{"formula": "Fe2Sc6Sn", "sg": "Immm", "xc": "DFT-PBE", "net magnetic moment [μB per formula unit]": 0.31}
{"formula": "Nd2O3", "sg": "C2/m", "xc": "DFT-PBEsol", "net moment [μB/formula unit]": 0.00}
{"formula": "O6PdSr3V", "sg": "R-3c", "xc": "PBE+U", "total spin moment per formula unit [μB]": 0.00}
{"formula": "C14H24Cl12MnN8Nb6", "sg": "Fm-3m", "xc": "r2SCAN+rVV10", "net moment [μB/formula unit]": 5.00}
{"formula": "Cs3P2PdRb4", "sg": "Cmcm", "xc": "DFT-r2SCAN", "total magnetic moment [μB/formula unit]": 0.00}
{"formula": "CInTi4", "sg": "Cmcm", "xc": "DFT-r2SCAN", "net magnetic moment [μB per formula unit]": 0.00}
{"formula": "In5Si", "sg": "Cmmm", "xc": "DFT-r2SCAN", "magnetic moment [μB/formula unit]": 0.00}
{"formula": "K2CuVSe4", "sg": "Fddd", "xc": "DFT-r2SCAN", "total spin moment per formula unit [μB]": 0.00}
{"formula": "NiRh2Sb3", "sg": "C2/m", "xc": "r2SCAN+rVV10", "magnetic moment per formula unit [μB]": 0.00}
{"formula": "GdIr3Ni2", "sg": "P6/mmm", "xc": "DFT-r2SCAN", "magnetic moment [μB per formula unit]": 6.86}
{"formula": "AuNNi3", "sg": "P6_3/mmc", "xc": "DFT-r2SCAN", "total spin moment [μB per formula unit]": 0.00}
{"formula": "BNiO4Pb", "sg": "Pnma", "xc": "r2SCAN+U", "net moment per formula unit [μB]": 1.00}
{"formula": "Sr4Bi3Mn7AlO24", "sg": "R3", "xc": "DFT-HSE06", "total magnetic moment per formula unit [μB]": 3.00}
{"formula": "FeK3O9Te2", "sg": "R-3m", "xc": "DFT-r2SCAN", "total magnetic moment [μB per formula unit]": 0.00}
{"formula": "Rb2LiGaF6", "sg": "Fm-3m", "xc": "DFT-r2SCAN", "net magnetic moment [μB per formula unit]": 0.00}
{"formula": "CeHf3O8", "sg": "P-1", "xc": "DFT-r2SCAN", "net magnetic moment [μB per formula unit]": 0.00}
{"formula": "Cu2MnI4", "sg": "P-42m", "xc": "r2SCAN+U+rVV10", "net magnetic moment [μB per formula unit]": 0.00}
{"formula": "K3GdF6", "sg": "P21/c", "xc": "optB88-vdW", "total spin moment [μB/formula unit]": 7.0}
{"formula": "Ge2LaTc4", "sg": "Cmmm", "xc": "DFT-r2SCAN", "total magnetic moment [μB/formula unit]": 0.00}
{"formula": "MnBiSbTe4", "sg": "R3m", "xc": "DFT-r2SCAN", "remark": "another spin order may be lower", "net magnetic moment [μB/formula unit]": 5.00}
{"formula": "H6K2Nb", "sg": "P-62m", "xc": "DFT-r2SCAN", "magnetic moment per formula unit [μB]": 0.00}
{"formula": "KLaMn2O6", "sg": "P4/mmm", "xc": "DFT-r2SCAN", "magnetic moment [μB/formula unit]": 0.00}
{"formula": "Cr6FeMn5N12", "sg": "Cmmm", "xc": "DFT-r2SCAN", "magnetic moment [μB/formula unit]": 0.00}
{"formula": "C4K2N4Ni", "sg": "P2_1/c", "xc": "DFT-r2SCAN", "total spin moment [μB per formula unit]": 0.00}